Computed values

We ran DFT-PBEsol on SnGeSi2O8 (P2/m) and found that its total (electronic + ionic) dielectric constant is 12.7. We ran dielectric-dependent PBE0 on a-Y₀.₆In₀.₄O₁.₅ on top of 4H-SiC (remark: a learned potential made the glass) and found that its computed Eg (insulator) is 4.226 eV.